Computed values

Formula  Symmetry  Case  Functional  Remark  Result  expt.
Zr2NiGe  P21/m, no. 11  -  DFT-r2SCAN  -  shear modulus G 66.3 GPa; elastic modulus 172 GPa; transverse contraction ratio 0.30; density 7.27 g cm⁻³; bulk modulus of elasticity 139 GPa; universal anisotropy index (5G_V/G_R + K_V/K_R − 6) 1.1  -
(100)-oriented D03-ordered Fe3Al surface  -  outermost layer 2 Fe, subsurface FeAl  DFT-r2SCAN  -  electron work function 3.95 eV  -
Y3Pd3Al8  Immm, no. 71  -  DFT-r2SCAN  -  DOS at the Fermi level 0.35 per eV per atom  -
ordered SrSn0.25Si0.75  Pmm2, no. 25  -  DFT-r2SCAN  -  Bader partial charge averaged over Sr sites 1.31 e; Bader partial charge averaged over Sn sites -1.21 e; Bader partial charge averaged over Si sites -1.34 e  -
C10H10N4OS  P-1, no. 2  -  DFT-HSE06  -  computed direct band gap 3.32 eV; computed fundamental gap including spin–orbit effects 3.11 eV  -
Fm-3m BaSe(100) covered by P63/mmc Co(10-10)  -  -  r2SCAN+rVV10  this method failed a lab check: work of separation  work of separation (WoS) 1.01 J/m²  -
ordered ZnS0.5Te0.5  P-4m2, no. 115  -  MN12-L  -  computed energy band gap 1.21 eV  ZnS0.5Te0.5 (alloy): band gap 2.36 eV
PdCu4  P42/m, no. 84  biaxially strained by +1.2% in the (001) plane  PET-MAD-S 1.6 (machine-learned potential)  -  strain energy 1.113 meV/atom; mean in-plane stress σ_∥ (positive = tensile) 1.156 GPa  -
C6H6I2N2O  P-1  -  r2SCAN+rVV10  -  2p orbital population per N atom (occupied states) 3.8; band center ε_2p − E_VBM of occupied N states -5.44 eV; 5p orbital population per I atom (occupied states) 5.0; band center ε_5p − E_VBM of occupied I states -1.30 eV  -
ordered Ga0.5Al0.5P  R3m, no. 160  missing Al atom (v_{Al})  DFT-HSE06  -  charge-state transition level (+3/+1) referenced to the VBM 0.69 eV; charge-state transition level (+3/+1) under the CBM 1.57 eV; charge-state transition level (−2/−3) referenced to the VBM 1.50 eV; charge-state transition level (−2/−3) under the CBM 0.76 eV  -
amorphous Y0.6In0.4O1.5 on 4H-SiC  -  -  r2SCAN with hybrid band edges  a learned potential made the glass; this method failed a lab check: barrier for electrons  conduction-edge offset (Y0.6In0.4O1.5 relative to 4H-SiC) -1.113 eV  -
La6GeAs3Cl2  C2/m, no. 12  -  r2SCAN+rVV10  -  400–700 nm absorption cross section per volume of a sphere in water in the small-particle limit 13 μm²/μm³; 700–1350 nm absorption cross section per volume of a sphere in water in the small-particle limit 17 μm²/μm³  -